First-principles data

Within DFT (r2SCAN), Mn3Fe2Ga2 (space group I4/mmm) is found to have a unit cell volume of 186.9 Å³, a number of atoms in the cell of 14 and a volume per atom of 13.35 Å³. Al (space group No. 225) was studied in DFT (PBE), where its unit cell volume equals 65.55 Å³, its number of atoms in the cell equals 4 and its volume per atom equals 16.39 Å³. hcp Hf (space group P63/mmc) was studied in DFT (PBE), where its unit cell volume equals 45.66 Å³, its number of atoms in the cell equals 2 and its volume per atom equals 22.83 Å³. Within PET-OMat-S (machine-learned potential), IrNiGe2 (space group No. 31) is found to have a unit cell volume of 120.3 Å³, a number of atoms in the cell of 8 and a volume per atom of 15.04 Å³. TeSe (space group P2) was studied in PBE+D3(BJ), where its unit cell volume equals 168.4 Å³ and its number of formula units Z equals 3. Within r2SCAN+U, Mn3Fe2O8 (space group No. 12) is found to have a unit cell volume (Z = 2) of 281.3 Å³. Zn3Al (space group No. 221) was studied in MS0, where its unit cell volume (Z = 1) equals 58.22 Å³ and its volume per atom equals 14.55 Å³. Li2TlAs (space group No. 225) was studied in DFT (r2SCAN), where its unit cell volume equals 300.4 Å³, its number of formula units Z equals 4 and its volume per atom equals 18.77 Å³.